orthorhombic La6BO6N3 in Cmcm by r2SCAN meta-GGA => second-order elastic constant C44 67.1 GPa, second-order elastic constant C55 29.4 GPa, second-order elastic constant C66 61.1 GPa
monoclinic GaB4As5 in Cm by r2SCAN meta-GGA => lowest optical-branch frequency at the BZ center (negative for an imaginary mode) 90.24 cm⁻¹
ZrSi2O6 in C2/c, at 300 K by r2SCAN meta-GGA => a-axis lattice thermal conductivity 8.3 W/(m K), κ_lat (b axis) 8.2 W/(m K), c-axis lattice thermal conductivity 12 W/(m K)
tetragonal ReCuAl2 in I-4m2 by r2SCAN meta-GGA => average volume per atom 13.5 Å³/atom
Ir3Au2In8 in Cmmm by r2SCAN meta-GGA => formation energy -0.26 eV atom⁻¹
tetragonal TbNi2Si2 in I4/mmm by r2SCAN meta-GGA => electrical resistivity along the a axis at 300 K 22 uOhm cm, c-axis resistivity at 300 K 12 uOhm cm
tetragonal HfZrIr2Co2Tl2 in P-4m2 by MGGAC => DOS near E_F (about ±0.2 eV) 0.353 states/eV per atom, spin polarization near the Fermi level 63.46 %, highest spin magnetic moment among all atomic sites 1.488 Bohr magnetons
monoclinic Sr2VWO6 in C2/m by r2SCAN+U => formation energy -2.85 eV atom⁻¹
tetragonal RuGa3 in P4_2/mnm, (001) surface, outermost layer a half layer of Ga, subsurface Ga by r2SCAN meta-GGA => work function Φ 4.41 eV
CdTl8 in I4/mmm by r2SCAN meta-GGA => density 11.12 g/cm^3, decomposition energy (negative if stable) 34 meV per atom, crystal binding energy relative to isolated atoms 1.93 eV atom⁻¹, density of states at the Fermi energy 0.54 per eV per atom
CaCu2Al in P63/mmc by SCAN => DOS near E_F (about ±0.2 eV) 0.410 states/eV per atom
orthorhombic Rb3SmSb2 in Pccm by r2SCAN+rVV10 => average volume per atom 46.6 Å³/atom